{"compound": "amorphous Hf2Si2O5N2", "system": "Ti on Hf's site, mean over sites", "method": "HSE06", "remark": "this method failed its lab check in oxides; a learned potential made the glass", "(+/0) thermodynamic transition level above the valence band edge [eV]": 0.55, "(+/0) thermodynamic transition level below the conduction band edge [eV]": 3.84, "(0/−) thermodynamic transition level above the valence band edge [eV]": 2.78, "(0/−) thermodynamic transition level below the conduction band edge [eV]": 1.60, "(−/2−) thermodynamic transition level above the valence band edge [eV]": 4.04, "(−/2−) thermodynamic transition level below the conduction band edge [eV]": 0.34}
{"compound": "NbTaN2", "space_group": "Amm2, #38", "method": "AM05", "calculated VBM–CBM gap [eV]": 0.00}
{"compound": "Fe4MgSc", "space_group": "F-43m, #216", "method": "r2SCAN", "rigidity modulus [GPa]": 59.8, "elastic modulus [GPa]": 151, "ν": 0.26, "density [g/cm³]": 5.52, "hydrostatic bulk modulus [GPa]": 105, "universal elastic anisotropy (AU)": 0.44}
{"compound": "Mg3[BPO4(OH)3]2·6H2O", "space_group": "P-1, #2", "system": "electron carriers", "method": "r2SCAN with spin–orbit coupling", "absolute Seebeck coefficient S(T = 900 K) at doping level N = 1e+18 cm⁻³ [uV/K]": -552, "absolute Seebeck coefficient S(T = 900 K) at doping level N = 1e+19 cm⁻³ [uV/K]": -355, "absolute Seebeck coefficient S(T = 900 K) at doping level N = 1e+20 cm⁻³ [uV/K]": -170}
{"compound": "Zr2TaSe6", "space_group": "C2/m", "method": "r2SCAN+rVV10", "D(EF) [per eV per atom]": 0.31}
{"compound": "Ga2ZnNi", "space_group": "Cmcm, #63", "method": "r2SCAN", "reflectance at 450 nm [%]": 63, "reflectance at 550 nm [%]": 58, "reflectance at 633 nm [%]": 56, "reflectance at 650 nm [%]": 56}
{"compound": "interface between Os(0001) and AlN(11−20) (wurtzite type)", "method": "r2SCAN+rVV10", "vertical distance across the interface [Å]": 2.11}
{"compound": "TlLi2SbCl6", "space_group": "R-3, #148", "method": "r2SCAN+rVV10", "avg. Bader charge (Li) [e]": 0.91, "avg. Bader charge (Tl) [e]": 0.79, "avg. Bader charge (Sb) [e]": 1.70, "avg. Bader charge (Cl) [e]": -0.72}
{"compound": "AuAlS2", "space_group": "P2/c", "method": "N12", "calculated lowest direct bandgap [eV]": 1.562}
{"compound": "AgLa3SiS7", "space_group": "P63, #173", "system": "antisite silver on the lanthanum sublattice, in the growth that favours it most", "method": "r2SCAN with HSE06 band edges", "defect formation energy at the valence band maximum (q = -1) [eV]": 2.71, "defect formation energy at the valence band maximum (q = -2) [eV]": 3.79}
{"compound": "Hf2TiSe6", "space_group": "C2/m", "method": "r2SCAN+rVV10 shifted to the HSE06 gap", "long-wavelength refractive index": 3.41, "ion-clamped dielectric constant": 11.6, "refractive index at a wavelength of 589 nm": 4.38, "zero-frequency electronic birefringence Δn(0)": 0.895, "double refraction for 589 nm light": 1.610, "E_onset (direct absorption, α = 1/μm) [eV]": 0.74}
{"compound": "HgMgSi2P4", "space_group": "I-4, #82", "system": "aluminum replacing magnesium", "method": "r2SCAN with HSE06 band edges", "(+/0) thermodynamic transition level above the valence band edge [eV]": 2.17, "(+/0) thermodynamic transition level below the conduction band edge [eV]": 0.03}
{"compound": "HfTlCsF6", "space_group": "P312, #149", "method": "r2SCAN", "effective mass of electrons in the (001) plane [m0]": 3.1, "electron mass parallel to the c-axis [m0]": 0.62}
{"compound": "Ca5Si2N6", "space_group": "C2/c, #15", "method": "HSE06", "calculated VBM–CBM gap [eV]": 3.34}
{"compound": "Ni5B3", "space_group": "Cmcm, #63", "method": "r2SCAN", "total magnetic moment per atom [μB per atom]": 0.00}
{"compound": "K2HfS3", "space_group": "Cmcm", "method": "r2SCAN+rVV10", "electron effective mass m* [m0]": 0.68}
{"compound": "KMgPCl6", "space_group": "P312", "method": "LDA", "electron effective mass m* [m0]": 1.54}
{"compound": "Sc2LiAl2", "space_group": "P4/mbm", "method": "HSE06", "cell volume per atom [A^3/atom]": 20.2}
{"compound": "PdZr2Sb3", "space_group": "P-4m2, #115", "system": "(101) face, terminated by Sb over Pd and, on the other side, terminated by Sb over Sb and Zr", "method": "r2SCAN", "γ_avg [J/m^2]": 1.18, "average isotropic surface stress (positive = tensile) [N/m]": 1.3}
{"compound": "Be4FeSi", "space_group": "F-43m, #216", "method": "r2SCAN", "calculated direct band gap [eV]": 0.97}
{"compound": "Sn2PbAs2", "space_group": "R-3m, #166", "method": "r2SCAN+rVV10", "interband imaginary permittivity ε″ at 3 eV": 15, "interband imaginary permittivity ε″ at 5 eV": 3.7}
{"compound": "PbFCl-type CaHCl", "method": "HSE06", "ion-clamped dielectric constant": 3.48, "refractive index": 1.87, "double refraction": 0.008, "sub-gap reflectivity R": 0.091, "electronic polarizability αe [Å³ per formula unit]": 5.41}
{"compound": "AgCu4P3O12", "space_group": "C2/c, #15", "method": "r2SCAN+U", "E_hull [meV/atom]": 12, "density [g/cm³]": 4.76}
{"compound": "MoO2", "space_group": "Fm-3m, #225", "system": "at 300 K", "method": "r2SCAN+U", "cubic force at classical thermal amplitudes (% of harmonic)": 11, "four-phonon scattering as a percentage of all scattering of heat-carrying phonons": 2, "percentage of lattice thermal conductivity from wave-like tunnelling": 1}